Formula & Symmetry & Functional & Remark & ΔH$_{mix}$ relative to MgSe (Fm$\bar{3}$m) and MgTe (Fm$\bar{3}$m) [meV atom⁻¹] \\
\hline
Mg2TeSe & P4/mmm & M06-SX & doubtful: it includes the strain energy of another functional's geometry & 59.80 \\